Task: estimate the PBEsol result for Hg2SSe (R3m) (R3m order with 50% unlike pairs).
Answer: energy relative to the R3m ordering with 25% unlike pairs 0.134 meV/atom